First-principles data

PtSnSrZn2 (space group Imm2)
functional: r²SCAN
hyperbolic spectral bandwidth Δ(ħω): 0.00 eV
interband ε_2 averaged over 800–2500 nm: 34

Fe3Hf2Zr (space group P4/mmm)
functional: r2SCAN with spin–orbit coupling
local orbital moment on Hf for spin quantisation along the a axis: -0.002 μ_B

Tb(SO4)F·H2O (space group P21/c)
functional: r²SCAN
stiffness matrix element C44: 31.0 GPa
stiffness matrix element C55: 43.2 GPa
stiffness matrix element C66: 40.3 GPa
stiffness matrix element C15: -13.6 GPa
stiffness matrix element C25: -2.6 GPa
stiffness matrix element C35: 11.0 GPa

rhombohedral AlBiO3 (space group R3c), conduction electrons
functional: HSE06 with spin–orbit coupling
S (300 K, doping 1e+18 cm⁻³): -490 uV/K
S (300 K, doping 1e+19 cm⁻³): -293 uV/K
S (300 K, doping 1e+20 cm⁻³): -117 uV/K
S (300 K, doping 1e+21 cm⁻³): -29 uV/K